Computed values

r2SCAN+rVV10 predicts that Pb3Cd4Te2I10 (P-3m1, trigonal) has a unit cell volume (Z = 1) of 696.2 Å³.